Computed values

Crystal & Symmetry & Functional & Remark & Result \\
\hline
GaS(0001) deposited on UO$_2$F$_2$(0001) & - & r2SCAN+rVV10 & - & separation work 0.15 J/m2; shortest interatomic distance across the interface 3.18 Å; interfacial dipole -0.72 eV \\
In$_4$Bi & Cmce & TM & doubtful: it includes the strain energy of another functional's geometry & total energy with respect to the C2/m structure 78.90 meV atom⁻¹ \\
Nb$_2$RuPtSn$_2$ & I$\bar{4}$2d & r2SCAN meta-GGA & - & 1D u$_{rms}$(Nb) at 298 K 0.061 Å; 1D u$_{rms}$(Ru) at 298 K 0.060 Å; 1D u$_{rms}$(Pt) at 298 K 0.062 Å; 1D u$_{rms}$(Sn) at 298 K 0.066 Å \\
Ni2CoSb & P4/mmm & r2SCAN meta-GGA & - & log-log slope of magnetic moment versus volume 0.87; incompressibility K 179 GPa \\